According to r2SCAN, K3PuO4(OH)2·2H2O [P21/c] has a formation energy relative to the convex hull of 18 meV per atom, a cohesive energy (E_coh) of 4.04 eV atom⁻¹, a crystal density of 3.79 g cm⁻³ and a spin-orbit-corrected formation energy per atom of -1.711 eV atom⁻¹.

At the HSE06 level, a sheet of Ge2Si10H3 (with Cl for the outermost H) shows a conduction band minimum below the vacuum level of 4.98 eV.

At the HSE06 level, Ni_Ti in Ruddlesden-Popper Ca3Ti2O7 shows a transition level (2+/0) above E_v of 0.74 eV, a transition level (2+/0) below E_c of 3.32 eV, an acceptor level (0/-) above E_v of 1.42 eV, an acceptor level (0/-) below E_c of 2.64 eV, a double acceptor level (-/2-) above E_v of 1.73 eV and a double acceptor level (-/2-) below E_c of 2.33 eV.

According to r2SCAN, RbLaThTiO6 [No. 129] has a crystal density of 6.55 g cm⁻³, a formation energy ΔE_cp relative to the most competing phases of 31 meV per atom and a cohesive energy (E_coh) of 6.73 eV atom⁻¹.